DFT results

r²SCAN+rVV10 run on ordered KMg0.5Cd0.5Sb (P-4m2, #115) finished: average Bader charge of K = 0.75 e, average Bader charge of Mg = 1.55 e, average Bader charge of Cd = 0.16 e, average Bader charge of Sb = -1.61 e
r2SCAN run on potassium rhodium tin oxide (K2Rh2SnO6) (C2/m, #12) finished: average Bader charge of K = 0.85 e, average Bader charge of Rh = 1.31 e, average Bader charge of Sn = 2.43 e, average Bader charge of O = -1.12 e